First-principles data

DFT-r2SCAN predicts that Mn2ZnGa (#123) has a cell volume V of 56.96 Å³, a number of atoms in the cell of 4 and a volume per atom of 14.24 Å³.
rev-vdW-DF2 predicts that CdAl2Te4 (I422) has a cell volume V (14 atoms) of 439.0 Å³ and a volume per atom of 31.36 Å³.